Simulation summary

r2SCAN+U predicts that a neutral oxygen vacancy in Ruddlesden-Popper MnO4Sr2 (Wyckoff 4c, x = 0, y = 0.5, z = 0, oxygen-rich) has a change in total magnetization of 0.0 Bohr magnetons.
r2SCAN gives a neutral hafnium vacancy in Al16Hf6Rh7 (No. 225) (hafnium-rich environment) (remark: ends as another defect, in which one Rh atom has left its own site and ends 1.0 Å from the empty one) a change in total magnetization of 0.0 Bohr magnetons.
r2SCAN+U gives a neutral In vacancy in Sr3InCrO6 (R-3c) (In-rich) a change in total magnetization of 1 Bohr magnetons.
r2SCAN gives a neutral zinc vacancy in lithium zinc bromide (No. 62) (zinc-rich environment) a change in total magnetization of 0.0 Bohr magnetons.
r2SCAN predicts that a neutral calcium vacancy in Ca2O8Ti3 (No. 12) (calcium-rich environment) has a change in total magnetization of 0.0 Bohr magnetons.
r2SCAN+rVV10 gives a neutral carbon vacancy in C2H10Ce2F10N2 (No. 15) (carbon-rich environment) a change in total magnetization of 0.0 Bohr magnetons.
r2SCAN predicts that a neutral silicon vacancy in ordered CdGe0.5Si0.5P2 (No. 82) (silicon-rich environment) (remark: ends as P on Si's site beside a vacancy of P) has a change in total magnetization of 0.0 Bohr magnetons.
r2SCAN gives a neutral silicon vacancy in zinc silicate phase III (silicon-rich environment) a change in total magnetization of 0.0 Bohr magnetons.
r2SCAN+U gives a neutral Mn vacancy in BaMnF4 (Cmc21) (Mn-rich) a change in total magnetization of 3 Bohr magnetons.
r2SCAN+U gives a neutral oxygen vacancy in CaFe3O13P3 (No. 11) (2e site (0.12, 0.25, 0.09), under O-rich conditions) a change in total magnetization of 0.0 Bohr magnetons.
r2SCAN+U+rVV10 gives a neutral H vacancy in C3H9F6N3O2V2 (P2221) (site 4e at 0.31 0.12 0.34, H-rich) a change in total magnetization of 1 Bohr magnetons.
r2SCAN gives a neutral silicon vacancy in ordered Mg0.5Cd0.5SiP2 (No. 82) (Si-rich growth, Wyckoff site 2b at x = 0, y = 0, z = 0.5) (remark: ends as P on Si's site beside a vacancy of P) a change in total magnetization of 0.0 Bohr magnetons.
r2SCAN+rVV10 predicts that a neutral zirconium vacancy in Ba2S4Zr (No. 11) (zirconium-rich environment) has a change in total magnetization of 0.0 Bohr magnetons.
r2SCAN predicts that a neutral tin vacancy in O7Sn2Sr3 (No. 63) (tin-rich environment) has a change in total magnetization of 0.0 Bohr magnetons.
r2SCAN+U predicts that a neutral nickel vacancy in Ba3NiO4 (No. 148) (nickel-rich environment) has a change in total magnetization of 2 Bohr magnetons.